DFT results

1. V3BC2 [Cmcm]: DFT-PBE magnetic moment 0.00 μB/formula unit
2. USc3Li3Se8 [R-3m]: DFT-r2SCAN magnetic moment 0.00 μB/formula unit
3. Al4CaSr [Imm2]: DFT-r2SCAN magnetic moment 0.00 μB/formula unit
4. Th2CsTe6 [Immm]: vdW-DF-cx magnetic moment 0.00 μB/formula unit
5. Fe6MgLa12 [Im-3]: DFT-r2SCAN magnetic moment 0.00 μB/formula unit
6. Fe3Yb2O7 [P6_3/mmc]: DFT-r2SCAN magnetic moment 0.00 μB/formula unit
7. Pt3VS8 [C2/m]: r2SCAN+rVV10 (remark: another spin order may be lower) magnetic moment 1.21 μB/formula unit
8. Pd3Cu3V2 [C222]: DFT-HSE06 (remark: not the ground state) magnetic moment 5.44 μB/formula unit